Computed values

Calculations on the (210) face of ruthenium phosphide Ru2P (Pnma) with PET-MAD (on structures that it relaxed, not DFT) yield a barrier to splitting gaseous H2O by a learned potential, which relaxed the structures of 0.03 eV and a barrier to splitting adsorbed H2O by a learned potential, which relaxed the structures of 0.70 eV.